Task: estimate the r²SCAN result for tetragonal intermetallic BaIn₆ (P4/nbm).
Answer: E_form -0.3 eV/atom

Task: estimate the r²SCAN result for orthorhombic La₄SiSbS₂ (Imma).
Answer: E_form -1.8 eV/atom

Task: estimate the r2SCAN+SOC result for rhombohedral intermetallic Pd₅Sn (R32).
Answer: E_form -0.3 eV/atom

Task: estimate the r²SCAN result for monoclinic SrGaSbO₅ (C2/c).
Answer: E_form -2.3 eV/atom

Q: What does r²SCAN give for triclinic Rb₅Pu₂O₈(O₂)₂ (P1̄)?
A: The E_form is -1.9 eV/atom.

Task: estimate the rVV10 result for monoclinic Cs₂ZnGe₃S₈ (P2₁/c) (remark: it relaxed far from the starting structure).
Answer: E_form -0.8 eV/atom

Q: What does r²SCAN give for orthorhombic MgIr₅PtZnGa₄ (Imm2)?
A: The E_form is -0.5 eV/atom.

Q: What does r²SCAN give for monoclinic K₂IrH₂F₈ (P2₁/c)?
A: The E_form is -2.2 eV/atom.